Computed values

According to r²SCAN+rVV10, HgC10N2H8Br2 (space group Cmmm) has a number of electrons in occupied 2p states per N atom of 3.6, a centroid of the occupied N 2p PDOS (E_VBM = 0) of -5.22 eV, a number of electrons in occupied 1s states per H atom of 0.7, a centroid of the occupied H 1s PDOS (E_VBM = 0) of -6.37 eV, a number of electrons in occupied 5d states per Hg atom of 9.9 and a centroid of the occupied Hg 5d PDOS (E_VBM = 0) of -5.47 eV.

At the DFT-PBEsol level, Ag4SrSb2 (space group R-3m) (ε_[11-20] = +2%, uniaxial) shows a softest optical mode frequency at q = 0 (negative if unstable) of 41.09 cm⁻¹.

At the PBEsol+SOC level, SnEuF7 (space group P2_1) shows a net spin moment of 0.66 μB per atom.

According to r²SCAN+rVV10, Cs6H2Br3Cl (space group C2/m) has an electron DOS mass mde of 0.98 m₀, a CB effective density of states at 300 K of 2.5e+19 per cm³, an energy of the next conduction band above the lowest one of 0.33 eV, a hole mass of 16 m₀, a hole density-of-states effective mass of 12 m₀ and a NV (300 K) of 1e+21 per cm³.

At the hybrid DFT (HSE06) level, ScPtF7 (space group P2_1/c) shows a theoretical minimum direct energy gap of 4.44 eV, a theoretical energy gap including spin-orbit interaction of 4.27 eV and a theoretical smallest direct gap including spin–orbit coupling (SOC) of 4.27 eV.

According to DFT (r2SCAN), Zn8Ag6Sc (space group R-3) has a ρλ along the worst axis of 18.6 ×10⁻¹⁶ Ω m².

At the DFT (r2SCAN) level, CaFe2Si3 (space group Cmcm) shows a TN of 538 K, a TMF of 1070 K, a Curie–Weiss temperature of 690 K, a width of the magnon spectrum of 757 meV, a maximum magnon velocity of 63 km/s and a smallest spin wave velocity of 27 km/s.

According to r²SCAN+rVV10, AuSbSe (space group Cm) (at 300 kelvin) (remark: metallic, and in good metals electrons carry most of the heat; the lattice part leaves out scattering by electrons, so may be too high) has a lattice thermal conductivity (kL) of 4.8 W/(m·K), a monoisotopic lattice thermal conductivity of 4.9 W/(m·K), a lattice thermal conductivity κL for 100 nm grains of 3.4 W/(m·K), a phononic thermal diffusivity of 2.9 mm²/s, a CV/V of 1.65 MJ/(m³ K) and a Cv-weighted anharmonic phonon linewidth as % of frequency of 1.2.